Computed values

We ran r²SCAN on the Mg-In-Al compound Mg3In4Al (I4/mmm) and found that its volume of the unit cell (Z = 2) is 356.5 Å³. We ran r²SCAN on the tungsten nickel boride W2NiB2 (Immm) and found that its unit cell volume is 102.3 Å³, its number of atoms in the cell is 10 and its volume per atom is 10.23 Å³. We ran HSE06+D3(BJ) on TiHf2TaSe8 (P2/m) and found that its unit cell volume (Z = 1) is 262.8 Å³ and its volume per atom is 21.90 Å³. We ran GGA-PBEsol on the scandium carbide ScC2 (C2/m) and found that its unit cell volume (Z = 4) is 130.2 Å³. We ran r²SCAN on Ca2Pd3PtAs3 (Imm2) and found that its volume of the unit cell is 355.0 Å³, its number of formula units Z is 2 and its volume per atom is 19.72 Å³. When the hafnium zirconium molybdenum boride HfZr2MoB8 (Pmmm) is calculated with PET-OMat-S (machine-learned potential), the conventional cell volume (Z = 1) is 117.4 Å³ and the volume per atom is 9.786 Å³. When the lanthanum ruthenium arsenide LaRu2As2 (I4/mmm) is calculated with GGA-PBE, the cell volume (Z = 2) is 192.6 Å³. We ran GGA-PBEsol on Ga5N3O3 (Pmm2) and found that its unit cell volume (11 atoms) is 135.7 Å³ and its volume per atom is 12.34 Å³. We ran SevenNet-0 (machine-learned potential) on Zr4C3N (Pm-3m) and found that its cell volume is 103.7 Å³ and its number of atoms in the cell is 8. We ran SCAN on the Rb-Mg-Bi compound RbMgBi (P4/nmm) and found that its cell volume V (6 atoms) is 215.3 Å³ and its volume per atom is 35.88 Å³. When AgInAu2Sn2 (R3m) is calculated with HSEsol, the cell volume V (hexagonal axes, 18 atoms) is 404.7 Å³. We ran r²SCAN on the Ti-Ni-Zn compound Ti5Ni4Zn (P4/mmm) and found that its unit cell volume is 138.8 Å³, its number of atoms in the cell is 10 and its volume per atom is 13.88 Å³. We ran GGA-PBE on Nb2CTe (Imm2) and found that its volume of the unit cell (8 atoms) is 132.2 Å³ and its volume per atom is 16.52 Å³. We ran r²SCAN on Sc2SiSe (R-3m) and found that its unit-cell volume (hexagonal axes) is 248.7 Å³ and its number of atoms in the cell is 12. We ran r²SCAN on Tl4BaSBr4 (I4/m) and found that its conventional cell volume (Z = 2) is 736.6 Å³. We ran PET-OMat-S (machine-learned potential) on the lanthanum rhodium nickel boride LaRh2NiB (P4/mmm) and found that its unit-cell volume is 75.18 Å³, its number of atoms in the cell is 5 and its volume per atom is 15.04 Å³. When BaMg9Al2 (I41/amd) is calculated with r²SCAN, the volume of the unit cell is 1166 Å³, the number of formula units Z is 4 and the volume per atom is 24.30 Å³. When the Nb-Au-Al compound NbAu8Al2 (C2/m) is calculated with r²SCAN, the cell volume V (Z = 2) is 376.9 Å³. When KAgZrF6 (P312) is calculated with BLYP, the conventional cell volume (Z = 1) is 177.7 Å³. When Ga2GeO5 (Pnnm) is calculated with r²SCAN, the cell volume V is 393.0 Å³ and the number of formula units Z is 4. When the potassium indium oxide KInO2 (R-3m) is calculated with PBEsol+D3, the volume of the unit cell (hexagonal axes) is 170.8 Å³ and the number of formula units Z is 3. We ran r²SCAN on the Ni-Cu compound NiCu3 (P4/mmm) and found that its cell volume (4 atoms) is 44.54 Å³ and its volume per atom is 11.13 Å³. We ran r²SCAN on the Ti-Ir-Ag-In compound Ti3IrAgIn3 (P-6) and found that its volume of the unit cell (8 atoms) is 147.8 Å³. When C15 RbBi2 is calculated with GGA-PBEsol, the unit-cell volume (Z = 8) is 866.6 Å³. We ran r²SCAN on La2O2Te (I4/mmm) and found that its volume of the conventional unit cell (Z = 2) is 224.0 Å³. When La4GeSbSe2 (P2/m) is calculated with r2SCAN+rVV10, the volume of the unit cell is 245.0 Å³ and the number of formula units Z is 1. We ran r2SCAN+rVV10 on YMnInSe3 (P21/m) and found that its unit cell volume (Z = 2) is 330.6 Å³ and its volume per atom is 27.55 Å³. When (Se8)(SI2)2 (P1) is calculated with r2SCAN+rVV10, the unit cell volume (Z = 1) is 454.4 Å³ and the volume per atom is 32.46 Å³. When the calcium scandium arsenide CaScAs (P4/nmm) is calculated with r²SCAN, the volume of the conventional unit cell is 140.8 Å³ and the number of formula units Z is 2. We ran r²SCAN on BaCdSn (Cmcm) and found that its conventional cell volume (Z = 4) is 413.3 Å³. We ran rigid-ion Morse (force field) on the scandium titanium oxide Sc4Ti3O12 (R-3) and found that its unit cell volume (hexagonal axes) is 624.4 Å³ and its number of formula units Z is 3. We ran PET-OMat-S (machine-learned potential) on the Mn-Fe-Co compound Mn2Fe2Co (Fmmm) and found that its unit cell volume is 223.4 Å³ and its number of atoms in the cell is 20.